Computed values

orthorhombic Cr3AlB4 (space group Pmmm) by DFT (r2SCAN) -> rms displacement along one axis at 0 K (Cr) 0.035 Å, rms displacement along one axis at 0 K (Al) 0.046 Å, rms displacement along one axis at 0 K (B) 0.051 Å
orthorhombic BaBiO2Cl (space group Cmcm) by DFT (r2SCAN) -> rms displacement along one axis at 0 K (Ba) 0.038 Å, rms displacement along one axis at 0 K (Bi) 0.033 Å, rms displacement along one axis at 0 K (O) 0.059 Å, rms displacement along one axis at 0 K (Cl) 0.067 Å
Ca3RuO6 (space group P21/c) by DFT (r2SCAN) -> rms displacement along one axis at 0 K (Ca) 0.049 Å, rms displacement along one axis at 0 K (Ru) 0.031 Å, rms displacement along one axis at 0 K (O) 0.060 Å
monoclinic MgZr4O9 (space group C2/m) by DFT (r2SCAN) -> rms displacement along one axis at 0 K (Mg) 0.053 Å, rms displacement along one axis at 0 K (Zr) 0.032 Å, rms displacement along one axis at 0 K (O) 0.053 Å
orthorhombic NaCrF6 (space group Pnma) by r²SCAN+U -> rms displacement along one axis at 0 K (Na) 0.070 Å, rms displacement along one axis at 0 K (Cr) 0.047 Å, rms displacement along one axis at 0 K (F) 0.075 Å
monoclinic yttrium orthoniobate (YNbO4) (space group P2/c) by DFT (r2SCAN) -> rms displacement along one axis at 0 K (Y) 0.034 Å, rms displacement along one axis at 0 K (Nb) 0.032 Å, rms displacement along one axis at 0 K (O) 0.055 Å
ThCr2Si2-type SrCo2Si2 (space group I4/mmm) by DFT (r2SCAN) -> rms displacement along one axis at 0 K (Sr) 0.040 Å, rms displacement along one axis at 0 K (Co) 0.039 Å, rms displacement along one axis at 0 K (Si) 0.048 Å
orthorhombic Ba2Ta2TeO10 (space group Pbca) by DFT (r2SCAN) -> rms displacement along one axis at 0 K (Ba) 0.039 Å, rms displacement along one axis at 0 K (Ta) 0.028 Å, rms displacement along one axis at 0 K (Te) 0.029 Å, rms displacement along one axis at 0 K (O) 0.057 Å
rhombohedral Co3Al3Si (space group R-3m) by DFT (r2SCAN) -> rms displacement along one axis at 0 K (Co) 0.038 Å, rms displacement along one axis at 0 K (Al) 0.049 Å, rms displacement along one axis at 0 K (Si) 0.050 Å
rhombohedral CoSnF6 (space group R-3) by r²SCAN+U -> rms displacement along one axis at 0 K (Co) 0.042 Å, rms displacement along one axis at 0 K (Sn) 0.034 Å, rms displacement along one axis at 0 K (F) 0.065 Å